Calculated properties

Sn3HfS2Se6 [P2/m], P incorporated on the S sublattice (P_S), 1 in 4
functional: HSEsol
theoretical energy of the lowest unoccupied state relative to the highest occupied state: 0.149 eV
net magnetic moment of the simulation cell (spin only): 0.999 Bohr magnetons
largest local magnetic moment (spin contribution): 0.301 Bohr magnetons

Al3GaSb4 [Cc], Zn incorporated on the Al sublattice (Zn_Al) (site 1 of 3), 1 in 12
functional: DFT-HSE06
remark: doubtful: the cell isn't fully relaxed
ΔE_sub: 0.90 eV

VSnSrF6 [P-31c]
functional: r2SCAN+U
magnetic ordering (Curie) temperature: 0.57 K
magnetic ordering temperature in the mean-field approximation: 0.68 K
Weiss constant θ: 0.68 K
spin-wave bandwidth: 0.22 meV
spin stiffness D: 1.2 meV Å²
exchange constant A: 0.01 pJ/m

Zn3HgSe3Te [P3m1]
functional: DFT-r2SCAN
min. optical phonon freq. at Γ (imag. as negative): 19.91 cm^-1